Computed values

NiS(11-20) on top of Ni3P(110) by r2SCAN+rVV10 => work of separation 1.94 J/m², shortest distance across 2.11 Å, contact potential 0.73 eV
Cr5B3(112) on top of TiSi(001) by r2SCAN+rVV10 => work of separation 4.36 J/m², shortest distance across 2.17 Å, contact potential -0.05 eV
hexagonal NbN(10-11) on top of ZrIr3(110) by r2SCAN+rVV10 => work of separation 5.27 J/m², shortest distance across 2.19 Å, contact potential -0.97 eV
Ni3Ge(100) on top of Sr3SiO5(100) by r2SCAN+rVV10 (remark: this method failed a lab check: work of separation) => work of separation 1.17 J/m²
Rh2O3(100) on top of PbSb2O6(10-12) by r2SCAN+rVV10 => work of separation 1.54 J/m², shortest distance across 2.02 Å, interface dipole -0.47 eV
Ag(111) on top of In2Ge2O7(010) by r2SCAN+rVV10 (remark: this method failed a lab check: work of separation) => work of separation 1.24 J/m²
BaHfN2(001) on top of HgCdTe2(001) [zincblende (100)] by r2SCAN+rVV10 => work of separation 0.598 J/m², shortest distance across 2.12 Å, interface dipole -1.59 eV
interface between Ag(111) and TaC(110) by r2SCAN+rVV10 => work of separation 2.70 J/m², work of adhesion (at most twice the metal's surface energy) 2.48 J/m², contact angle 0 degrees, spacing 2.25 Å